First-principles data

SrLa14Y (space group P4/mmm, no. 123)
functional: r2SCAN meta-GGA
magnetization M: 0.00 μB/atom

Fe9Ga7O24 (space group P1)
functional: r2SCAN+U
ratio of bulk modulus to shear modulus: 2.56
P-wave velocity VP: 7.33 km/s
transverse speed of sound: 3.71 km/s
mean sound speed: 4.16 km/s
Debye temperature θD: 566 K
amorphous limit of the lattice thermal conductivity: 1.7 W m⁻¹ K⁻¹

CsIrTe2 (space group P63/mmc)
functional: GGA-PBEsol
E_form: -0.51 eV per atom

Li2(BH4)(NH2) (space group R-3, no. 148)
functional: r2SCAN meta-GGA
√⟨u²⟩ per Cartesian component for Li at 298 K: 0.166 Å
√⟨u²⟩ per Cartesian component for B at 298 K: 0.157 Å
√⟨u²⟩ per Cartesian component for N at 298 K: 0.154 Å
√⟨u²⟩ per Cartesian component for H at 298 K: 0.240 Å

HfSnO4 (space group Cmmm), (010) surface
functional: r2SCAN meta-GGA
surface ionization energy: 7.65 eV

Ta3NbMn2 (space group P4/mmm)
functional: r2SCAN meta-GGA
average interband ε₂ between 800 and 2500 nm: 33

Pd(AsF6)2 (space group P-1, no. 2)
functional: HSE06 hybrid DFT
calculated bandgap: 2.97 eV

rock-salt YbTe
functional: DFT-LDA
polycrystalline shear modulus G: 34.4 GPa
effective isotropic Young modulus Y: 84.0 GPa
effective isotropic Poisson ratio: 0.220
c11: 138 GPa
c12: 6.0 GPa
c13: 6.0 GPa

HfZrO4 (space group Pc, no. 7), La_Zr-Y_Zr, ordered alloy structure
functional: r2SCAN meta-GGA
remark: the host may rearrange around La_Zr–Y_Zr(+2); the host may rearrange around La_Zr–Y_Zr(+1)
(2+/1+) charge transition level above the VBM: -0.14 eV

LiTh2Ir4Si3 (space group P-4m2)
functional: r2SCAN meta-GGA
Th NQCC (absolute value): 1686 MHz
highest-frequency Th NQR line: 506 MHz

Cu3Au(111)/rock salt-type SrO(110) stack
functional: r2SCAN+rVV10 with HSE06 band edges
Schottky barrier Φn: 1.99 eV

MgHfWO6 (space group P42nm, no. 102), evaluated at temperature T = 300 K
functional: r2SCAN meta-GGA
κL along a in a single 100 nm grain: 4.4 W m⁻¹ K⁻¹
κL along b in a single 100 nm grain: 4.4 W m⁻¹ K⁻¹
lattice thermal conductivity κL of an individual 100 nm crystallite along the c axis: 3.3 W m⁻¹ K⁻¹

Cu2CdSnSe3S (space group Cm), F on Se's site, site 4b at 0.14 0.25 0.77, in the growth that favours it most
functional: r2SCAN with HSE06 band edges
formation energy with the Fermi level at midgap: 1.05 eV

Zn3Sb2 (space group P-421m, no. 113)
functional: r2SCAN meta-GGA
real permittivity ε′ at 633 nm: 22
imaginary part of the dielectric function at 633 nm: 17

Ca4Bi2O (space group I4/mmm), electrons
functional: HSE06+SOC
(PF/τ)_max (300 K, abs(S) ≥ 100 μV/K): 2.6 ×10¹⁰ W/(m K² s)
(PF/τ)_max (600 K, abs(S) ≥ 100 μV/K): 7.8 ×10¹⁰ W/(m K² s)
(PF/τ)_max (900 K, abs(S) ≥ 100 μV/K): 35 ×10¹⁰ W/(m K² s)

P63/mmc AlTi4N3(0001) on Imma SiB3(110)
functional: r2SCAN+rVV10
shortest film–substrate distance: 2.12 Å
interface dipole potential: 0.772 eV